Calculated properties

At the DFT-HSE06 level, a zinc substitutional on silver (Zn(Ag)) (site 2 of 2) in silver tetrathioarsenate in No. 31 (1 in 12) shows a calculated E_LUMO − E_HOMO of 0.000 eV.